DFT results

DFT-r2SCAN gives ReGa2N3 in Pmc21 a total spin moment of 0.00 μB per formula unit.
DFT-r2SCAN predicts that Ti5HfSb2 in P-4m2 has a total spin moment of 4.68 μB per formula unit.
rMS-RPBEl predicts that MnReRh4Al6 in I4/mmm (remark: another spin order may be lower) has a total spin moment of 3.23 μB per formula unit.
r2SCAN+rVV10 predicts that HgNa4F4 in I4/mmm has a total spin moment of 0.00 μB per formula unit.
r2SCAN+U predicts that Fe2F5 in C2 has a total spin moment of 5.00 μB per formula unit.
DFT-r2SCAN predicts that SnIrMg2 in F-43m has a total spin moment of 0.00 μB per formula unit.
DFT-r2SCAN predicts that OsThPO in P4/nmm has a total spin moment of 0.00 μB per formula unit.
DFT-r2SCAN gives TiMoZrHfO8 in P222 (remark: another spin order may be lower) a total spin moment of 2.00 μB per formula unit.
DFT-r2SCAN gives Al4Fe13Si9 in P4/m (remark: the magnetic order is undecided) a total spin moment of 0.84 μB per formula unit.
SOGGA predicts that Ni2Pt3Co2Fe in P4mm (remark: another spin order may be lower) has a total spin moment of 8.89 μB per formula unit.
DFT-r2SCAN predicts that VAl3O7 in R3m has a total spin moment of 0.00 μB per formula unit.
r2SCAN+U predicts that Li4Ni3Ti3Sb2O16 in C2/m has a total spin moment of 0.00 μB per formula unit.
DFT-r2SCAN gives PdCo3N in Pm-3m a total spin moment of 5.67 μB per formula unit.
DFT-r2SCAN gives inverse spinel lithium tetrafluoronickelate(II) in P4122 (remark: the magnetic order is undecided) a total spin moment of 0.00 μB per formula unit.
r2SCAN+D4 gives germanium diiodide in R-3m a total spin moment of 0.00 μB per formula unit.
DFT-PBEsol gives La2BiTiO6 in R3 (remark: another spin order may be lower) a total spin moment of 1.0 μB per formula unit.
DFT-r2SCAN gives niobium oxyphosphate in P-4m2 a total spin moment of 0.00 μB per formula unit.
DFT-r2SCAN gives PdScP in Pnma a total spin moment of 0.00 μB per formula unit.
vdW-DF2 gives barium nickel tungstate in Fm-3m (remark: in its own antiferromagnetic order) a total spin moment of 0.00 μB per formula unit.
DFT-HSE06 predicts that BiAuEu in P63/mmc (remark: another spin order may be lower) has a total spin moment of 7.00 μB per formula unit.
DFT-HSE06 predicts that VRh3Fe4Zn4O16 in C2/m has a total spin moment of 2.00 μB per formula unit.
DFT-PBE predicts that Fe9Ti7Si2 in R-3m has a total spin moment of 9.93 μB per formula unit.
TM gives Ni3Pt3Co in Imm2 (remark: another spin order may be lower) a total spin moment of 5.10 μB per formula unit.
DFT-r2SCAN gives RhRuV in P3m1 a total spin moment of 0.07 μB per formula unit.
r2SCAN+U+rVV10 predicts that V2MnF12 in R-3 (remark: the magnetic order is undecided) has a total spin moment of 5.00 μB per formula unit.
DFT-PBE gives KSc3O5 in R32 a total spin moment of 0.00 μB per formula unit.
r2SCAN+D4 predicts that telluronevskite (Bi3TeSe2) in P-3m1 has a total spin moment of 0.00 μB per formula unit.
DFT-HSE06 predicts that TaK3O4 in Fmm2 has a total spin moment of 0.00 μB per formula unit.
DFT-r2SCAN predicts that ZnMg3O4 in Pmmm has a total spin moment of 0.00 μB per formula unit.
DFT-r2SCAN predicts that WRbSbO6 in Ima2 has a total spin moment of 0.00 μB per formula unit.
DFT-r2SCAN predicts that Ag3Rb3P2 in R-3m has a total spin moment of 0.00 μB per formula unit.
DFT-PBE gives Al4NiCo3 in Im-3m (remark: another spin order may be lower) a total spin moment of 0.96 μB per formula unit.